MnRhO4 (space group I41md) by r2SCAN+U → G 98.4 GPa, Young's modulus 260 GPa, Poisson's ratio (μ) 0.32, mass per unit volume 6.23 g/cm3, incompressibility K 240 GPa, universal anisotropy factor A_U 4.9
Nb5 O15 Sr4 (space group C2/m, #12) by r2SCAN → G 103 GPa, Young's modulus 262 GPa, Poisson's ratio (μ) 0.28, mass per unit volume 5.45 g/cm3, incompressibility K 196 GPa, universal anisotropy factor A_U 0.48